Ta7Ir [I4/mmm] | HSE03 | unit cell volume 277.5 Å³ | number of atoms in the cell 16 | volume per atom 17.34 Å³
monoclinic Bi2S5Si [C2/c] | r²SCAN+rVV10 | cell volume V (Z = 8) 1581 Å³ | volume per atom 24.70 Å³
tetragonal nickel gallium oxide [P4_122] | DFT (r2SCAN) | conventional cell volume 282.8 Å³ | number of formula units Z 4 | volume per atom 10.10 Å³
tetragonal B2Co2Gd [I4/mmm] | DFT (r2SCAN) | unit cell volume (10 atoms) 120.0 Å³
Tl2PbF2I4 [I4/mmm] | hybrid DFT (HSE06) | cell volume (18 atoms) 630.1 Å³
cubic AlRh2Ta [Fm-3m] | DFT (PBEsol) | volume of the conventional unit cell 235.2 Å³ | number of formula units Z 4
monoclinic Pb7Se4SnTe4 [Pm] | r²SCAN+rVV10 | volume of the conventional unit cell 500.9 Å³ | number of formula units Z 1
monoclinic In4SSe3 [Cm] | r²SCAN+D4 | conventional cell volume (16 atoms) 464.7 Å³ | volume per atom 29.05 Å³
monoclinic AsIn3PSb [Cm] | PBE+D4 | cell volume 356.3 Å³ | number of formula units Z 2 | volume per atom 29.70 Å³
cubic As4Ga3LiZn [P-43m] | r²SCAN+rVV10 | conventional cell volume 186.3 Å³ | number of atoms in the cell 9
cubic RuTeTi [F-43m] | DFT (r2SCAN) | volume of the conventional unit cell 227.3 Å³ | number of atoms in the cell 12 | volume per atom 18.94 Å³
HfTi2Cr3Ge3 [Amm2] | DFT (r2SCAN) | unit cell volume (18 atoms) 280.4 Å³
orthorhombic AlK2NaSb2 [Ibam] | r²SCAN+rVV10 | volume of the conventional unit cell 764.6 Å³ | number of atoms in the cell 24 | volume per atom 31.86 Å³
CdZnSeS [I212121] | DFT (r2SCAN) | cell volume V (16 atoms) 381.4 Å³ | volume per atom 23.84 Å³
tetragonal CdPt5Sb [P4/mmm] | HSE12 | cell volume V (Z = 1) 120.7 Å³
white tin (elemental tin) | DFT (PBEsol) | unit cell volume (4 atoms) 107.4 Å³